{"compound": "VLi3S4", "space_group": "P-43m", "method": "the Bethe-Salpeter equation (on r2SCAN's bands)", "total oscillator strength of the first bright exciton [per nm³]": 0.36, "height of the lowest singlet exciton above the lowest triplet [meV]": 254.8, "binding energy of the lowest singlet exciton by the Bethe-Salpeter equation [eV]": 1.966, "height of the first bright exciton above the lowest singlet [meV]": 284}
{"compound": "S3O8", "space_group": "P1", "method": "the Bethe-Salpeter equation (on r2SCAN's bands)", "total oscillator strength of the first bright exciton [per nm³]": 0.11, "height of the lowest singlet exciton above the lowest triplet [meV]": 1229.0, "best-polarised oscillator strength of the first bright exciton [per nm³]": 0.3, "binding energy of the lowest singlet exciton by the Bethe-Salpeter equation [eV]": 4.001, "height of the first bright exciton above the lowest singlet [meV]": 0.000}